Simulation summary

DFT (r2SCAN) gives AgPd4V (space group #47) a mean-field transition temperature TMF of 522 K, a paramagnetic Curie temperature θp of -385 K and a spin wave (SW) bandwidth WSW of 201 meV.
r2SCAN+rVV10 predicts that Y8Sb3PTe4 (space group R-3m) has an Y 4d partial density of states at the Fermi level per eV per Y atom of 0.73, a Sb 5s partial density of states at the Fermi level per eV per Sb atom of 0.004, a Sb 5p partial density of states at the Fermi level per eV per Sb atom of 0.090, a P 3p partial density of states at the Fermi level per eV per P atom of 0.053, a Te 5s partial density of states at the Fermi level per eV per Te atom of 0.005 and a Te 5p partial density of states at the Fermi level per eV per Te atom of 0.093.